Simulation summary

HSE06 with spin–orbit coupling run on Ca₃BN₃ in P4/mmm, no. 123 finished: intrinsic Seebeck coefficient at 900 K = -213 uV/K
r2SCAN meta-GGA run on MoPaNa₂O₆ in C2/m, no. 12 finished: magnitude of CQ(Mo) = 1.27 MHz, frequency of the uppermost Mo NQR line = 0.359 MHz
DFT (PBEsol) run on Ga₂Mg₃O₆ in R3m, no. 160 finished: calculated electronic band gap = 2.52 eV
DD-RSH-CAM with spin-orbit coupling run on scheelite lutetium orthovanadate finished: calculated Eg^dir − Eg (DD-RSH-CAM) = 0.00 eV
r2SCAN+U+rVV10 run on CrNaCl₄ in C2/c, no. 15 finished: E_hull = 52 meV per atom, ρ = 2.54 g/cm³
MACE-MPA-0 (machine-learned potential) run on Ir₂CoMoV₂Si₃ in Amm2, no. 38 finished: minimum optical phonon frequency ω_min at the Γ point (imaginary modes negative) = 96.47 1/cm
HSE06 hybrid DFT run on In2GeSTe2 in P3m1 (remark: without LO-TO splitting) finished: highest phonon wavenumber at q = 0 (without LO–TO splitting) = 211 1/cm
r2SCAN meta-GGA run on In₄AuAg₁₅ in P4/mmm, no. 123 finished: L* = 94, CIELAB a* = -1, b* = 9, chroma (C*ab) = 9
r2SCAN+rVV10 run on GaTeBr in Cmc2₁, no. 36 finished: pressure derivative of the band gap = -25.8 meV/GPa, calculated ∂Eg/∂(ln V) = 0.46 eV, calculated aV (lowest direct gap) = -0.80 eV, K = 18.0 GPa
r2SCAN meta-GGA run on GeSi in P-3m1, at 600 K finished: heat-carrier mean free path (median) = 100 nm, median heat-carrier speed = 3.4 km s⁻¹, median lifetime of heat-carrying phonons = 31 ps
r2SCAN meta-GGA run on BiGa₂Pd₉ in P4/mmm, no. 123 finished: interband contribution to ε2 at 0.5 eV = 43, interband contribution to ε2 at 0.75 eV = 39, interband contribution to ε2 at 1 eV = 35, interband contribution to ε2 at 1.25 eV = 44, interband contribution to ε2 at 1.5 eV = 51, interband contribution to ε2 at 2 eV = 33
r2SCAN+rVV10 run on NiGe4 in P4/mmm finished: average net Bader charge per Ni atom = -0.23 e, average net Bader charge per Ge atom = 0.06 e
r2SCAN meta-GGA run on Ni₃Fe₄ in P1̄, no. 2 finished: formation energy = -0.06 eV/atom
r2SCAN+rVV10 with HSE06 band edges run on MgAl₂O₄(100) deposited on MgGeP₂(001) finished: valence band lineup (film measured from the substrate) = -3.66 eV, conduction band lineup (film measured from the substrate) = 1.52 eV
r2SCAN meta-GGA run on Cr₂AgS₄ in Fd3̄m, no. 227 finished: K0 = 87 GPa
HSE06 hybrid DFT run on vanadyl difluoride (VOF₂) in P2, no. 3 finished: calculated electronic band gap = 3.75 eV